[r2SCAN + SOC] vysotskite (PdS) (remark: The undoped crystal's own electrons and holes change the coefficient by 10 μV/K or more up to 10¹⁹ per cm³ at 300 K, up to 10²⁰ at 600 K and up to 10²¹ at 900 K, and the second set's often at heavier doping and lower temperature too. Those values, of which some even have their sign reversed, hang on the gap, and on giving electrons and holes the same relaxation time. r2SCAN usually makes a gap too narrow. HSE06 gives these bands a gap of 0.87 eV): Seebeck tensor component Saa at room temperature without doping = -154 μV K⁻¹, Seebeck tensor component Saa at 600 K without doping = -116 μV K⁻¹, Seebeck tensor component Saa at 900 K without doping = -113 μV K⁻¹, intrinsic Seebeck coefficient along the c axis at room temperature = -126 μV K⁻¹, intrinsic Seebeck coefficient along the c axis at 600 K = -83 μV K⁻¹, intrinsic Seebeck coefficient along the c axis at 900 K = -81 μV K⁻¹
[PET-OMat-S (machine-learned potential)] Ba2IrO4 (I4/mmm, no. 139), +1% biaxial strain parallel to (001): ΔE vs. the undeformed cell = 2.110 meV per atom, average in-plane stress (tensile positive) = 2.020 GPa
[r²SCAN] Sr3MgGe2(010) (Ibam, no. 72), Sr termination above Ge: surface formation energy = 0.58 J/m2
[HSE06] β-Ga2O3, complex formed by beryllium substituting for gallium and iron substituting for gallium (BeGa–FeGa): pairing energy ((Be_Ga–Fe_Ga)^+1 formed from Be_Ga^0 + Fe_Ga^+1, positive = bound) = 0.37 eV, pairing energy ((Be_Ga–Fe_Ga)^0 formed from Be_Ga^0 + Fe_Ga^0, positive = bound) = 0.17 eV, pairing energy ((Be_Ga–Fe_Ga)^-1 formed from Be_Ga^-1 + Fe_Ga^0, positive = bound) = 0.06 eV, pairing energy ((Be_Ga–Fe_Ga)^-2 formed from Be_Ga^-1 + Fe_Ga^-1, positive = bound) = -0.30 eV
[r²SCAN] Zn2Ge2P3Sb (C2, no. 5): V/N = 21.8 Å³ per atom
[r2SCAN+rVV10 with HSE06 band edges] nickel monoaluminide (110) deposited on strontium hafnate (001): φBn = 1.90 eV
[r²SCAN] Ta3Ir4Al (P4/mmm, no. 123): magnetization M = 0.00 μB per atom
[r²SCAN] CaRu6P4 (P-6m2, no. 187): absorption cross section per particle volume (C_abs/V) for a small sphere immersed in water, 400 to 700 nm = 13 μm²/μm³, absorption cross section per particle volume (C_abs/V) for a small sphere immersed in water, 700 to 1350 nm = 4.8 μm²/μm³
[PBEsol] Ag7Ge (Fm-3m, no. 225), -0.5% biaxial strain parallel to (001): N(E) within ~0.2 eV of EF = 0.273 states/eV per atom, ΔE vs. the undeformed cell = 0.180 meV per atom, average in-plane stress (tensile positive) = -0.396 GPa
[PBEsol, at 300 K with vibrations] Sc7Si2Te2 (Imm2, no. 44): PBEsol volume at room temperature including vibrational effects = 21.63 Å³ per atom
[r2SCAN+rVV10] SeF (P1): me* (19° from [110]) = 0.48 m_e, effective mass of electrons at an angle of 20° to the crystallographic b axis = 0.93 m_e
[HSE06] MoNi2(11-20) (P6/mmm, no. 191), 10.1-Å-thick slab: N(E) within ~0.2 eV of EF = 0.808 states/eV per atom
[r²SCAN] RhPt4Cu5 (P-1, no. 2): 4d-projected local density of states at the Fermi level per eV per rhodium atom = 1.46, 5d-projected local density of states at the Fermi level per eV per platinum atom = 0.67, 3d-projected local density of states at the Fermi level per eV per copper atom = 0.22
[r2SCAN+rVV10] SrBiSe2F (P4/nmm, no. 129): E_hull = 7 meV per atom, cohesion energy = 4.13 eV/atom, mass per unit volume = 6.32 g/cm3, formation energy per atom including spin-orbit coupling = -1.932 eV/atom
[r²SCAN] HfTiNbPt (P4mm): Pt 5d orbital occupancy per atom = 8.9, centroid of the occupied Pt 5d PDOS (EF = 0) = -4.09 eV
[r2SCAN with HSE06 band edges] AgMg2InS4 (I-42m, no. 121), magnesium-on-silver antisite defect (MgAg), under the most favorable growth conditions for the defect (remark: further charges may be stable): formation energy (EF = Eg/2) = 0.09 eV
[r²SCAN] TaFeCoAl (F-43m): reflectance trough wavelength = 670 nm, dip reflectance = 45 %
[r²SCAN] Pd7SnGe2 (I4/mmm): reflectivity at 450 nm = 53 %, reflectivity at 550 nm = 60 %, reflectivity at 633 nm = 58 %, reflectivity at 650 nm = 59 %
[PET-OMat-S (machine-learned potential)] Sc2SbTe (P4/mmm, no. 123) (remark: without LO-TO splitting): highest-frequency Γ mode without LO–TO splitting = 206 cm^-1
[HSE06] KNaLaNbO5 (P4/nmm, no. 129): high-frequency dielectric constant = 3.24, refractive index n = 1.80, n_max − n_min = 0.054, electronic zero-frequency reflectivity R(0) = 0.082, electronic polarizability = 14.2 Å³ per formula unit
[r²SCAN] La2Ti2O7 (Cmc21, no. 36): phonon frequency ω of the mode with the highest Raman intensity = 225 cm^-1, integrated intensity of the strongest Raman line as a percentage of the total = 11, Raman efficiency (strongest line) = 360 ×10⁻⁹ per cm per sr, Raman efficiency (total) = 3400 ×10⁻⁹ per cm per sr, mean ε∞ = 5.15
[PBEsol] ZnIn4P4S (R3m): incompressibility = 67 GPa
[r²SCAN] CoPd2Ag (R-3m, no. 166): DOS at EF = 0.79 per eV per atom
[PET-OMat-S (machine-learned potential)] SrLiP (P-6m2, no. 187): GH = 27.64 GPa, Hill-averaged Young's modulus = 67.81 GPa, elastic stiffness constant C11 = 94.03 GPa, elastic stiffness constant C12 = 26.99 GPa, elastic stiffness constant C13 = 11.21 GPa, elastic stiffness constant C33 = 87.42 GPa